First-principles data

crystal; symmetry; system; functional; remark; result
(NH4)2CrF6; P-3m1; -; r2SCAN+U+rVV10; -; magnetic moment at the Cr site 1.63 Bohr magnetons
monoclinic GeP; -; at 300 K; r2SCAN+rVV10; -; "median speed of heat-carrying phonons along the highest-κ direction 2.2 km s⁻¹; median τ of heat-carrying phonons along the κ_max direction 35 ps"
CuPt-ordered GaAlAs2; R3m; interstitial H, in the growth that favours it most; r2SCAN with HSE06 band edges; -; formation energy with the Fermi level at midgap 2.13 eV
Ti4Ir3Zn; Fmmm; -; r2SCAN meta-GGA; -; "electric field gradient V_zz at Ti 1.14 ×10²¹ V/m²; titanium electric field gradient (EFG) asymmetry parameter 0.31; Ti NQCC (absolute value) 6.83 MHz; highest-frequency Ti NQR line 1.45 MHz; electric field gradient V_zz at Zn -2.16 ×10²¹ V/m²; zinc electric field gradient (EFG) asymmetry parameter 0.67"
La2AgCuO2Se2; P-4m2; -; r2SCAN meta-GGA; -; ρ 6.92 g/cc
Fr2RbInI6; Fm-3m; -; r2SCAN+rVV10; -; electron effective mass m* 0.40 m0
LaFeGe2O7; P2_1/c; -; r2SCAN+U shifted to the HSE06 gap; -; "absorption threshold for vertical transitions at α = 1 μm⁻¹ 4.06 eV; calculated E_onset − E_g 0.01 eV; absorption threshold for vertical transitions at α = 10 μm⁻¹ 4.53 eV; optical absorption coefficient for vertical transitions at a wavelength of 589 nm 0.00 per μm; ideal PCE at 0.5 μm absorber thickness (direct transitions only) 0.0 %"
CsTl2CdF5; Immm; -; r2SCAN meta-GGA; -; "conduction-band density-of-states effective mass 0.70 m0; effective density of states at the conduction band edge at 300 K 1.5e+19 per cm³; energy of the next conduction band above the lowest one 0.28 eV; effective mass (holes) 1.4 m0; density-of-states mass m_d* for holes 2.9 m0; effective density of states for holes at T = 300 K 1.2e+20 per cm³"
ordered Mg0.5Zn0.5O; Pmc2_1; holes; HSE06 with spin–orbit coupling; -; "peak relaxation-time-normalized power factor at 300 K 18 ×10¹⁰ W/(m K² s); peak relaxation-time-normalized power factor at 600 K 38 ×10¹⁰ W/(m K² s); peak relaxation-time-normalized power factor at 900 K 52 ×10¹⁰ W/(m K² s)"
ZnScCrO4; Imma; -; r2SCAN+U; -; splitting between the top valence band and the next same-spin band 0.00 eV
KEuCr2O8; C2/m; -; r2SCAN meta-GGA; -; "Cr–O nearest-neighbor distance 1.59 Å; Eu–O nearest-neighbor distance 2.30 Å; K–O nearest-neighbor distance 2.80 Å"
GaCrSe3; Cmc2_1; -; r2SCAN+rVV10; -; "energy above hull (E_hull) 8 meV/atom; cohesive energy (E_coh) 3.75 eV atom⁻¹; ρ 5.33 g/cc"
In6WO12; R-3; +1.5% biaxial strain in the (0001) plane; B3LYP; -; calculated smallest valence-to-conduction band gap at the same k-point 3.984 eV
Ba4HfO6; R-3c; -; r2SCAN meta-GGA; -; "shear modulus of elasticity 39.5 GPa; tensile modulus 103 GPa; Poisson's ratio 0.30; ρ 6.80 g/cc; bulk modulus 83.1 GPa; universal anisotropy 0.37"
K3Ho(PO4)2; P2_1/m; -; r2SCAN meta-GGA; -; "avg. on-site spring constant k of K 53 N/m; avg. on-site spring constant k of Ho 220 N/m; avg. on-site spring constant k of P 1015 N/m; avg. on-site spring constant k of O 319 N/m"
Pa2Ni2In; P4/mbm; -; r2SCAN meta-GGA; -; volume per atom 19.5 Å³ per atom
Ca2CrOsO6; P2_1/c; -; r2SCAN meta-GGA; -; enthalpy of formation -2.45 eV atom⁻¹
GaAlTeO6; P42nm; -; r2SCAN meta-GGA; -; "stiffness coefficient c11 305 GPa; stiffness coefficient c12 174 GPa; stiffness coefficient c13 144 GPa; stiffness coefficient c33 487 GPa; stiffness coefficient c44 134 GPa; stiffness coefficient c66 217 GPa"
GaNbO4; Pnc2; holes; r2SCAN with spin–orbit coupling; -; "thermopower S with 1e+18 carriers/cm³ at 600 K 750 uV/K; thermopower S with 1e+19 carriers/cm³ at 600 K 551 uV/K; thermopower S with 1e+20 carriers/cm³ at 600 K 353 uV/K; thermopower S with 1e+21 carriers/cm³ at 600 K 158 uV/K"
Cs2AuBr4; P4/mmm; -; r2SCAN+rVV10; -; calculated energy band gap 0.62 eV
La3ScSb2; Immm; Mössbauer hyperfine parameters of 121Sb; r2SCAN+rVV10; -; "Sb isomer shift relative to InSb 1.52 mm/s; e²qQ for Sb 1.46 mm/s; electric field gradient V_zz at Sb -3.34 ×10²¹ V/m²; antimony electric field gradient (EFG) asymmetry parameter 0.45"
Sc3Nb; I4/mmm; -; r2SCAN meta-GGA; -; "3d-projected electron count per Sc site in the occupied bands 1.8; normalized first moment of the occupied Sc 3d projected density of states about E_F -1.19 eV; 4d-projected electron count per Nb site in the occupied bands 4.7; normalized first moment of the occupied Nb 4d projected density of states about E_F -1.09 eV"
LiTl3Mo2O8; P6_3mc; -; r2SCAN meta-GGA; -; K_0 36 GPa
Fr2Mn2BrCl5; Amm2; +1.6% uniaxial strain along [100]; DFT (PBEsol); not the ground state; lowest zone-center optical phonon frequency (negative if imaginary) 20.60 1/cm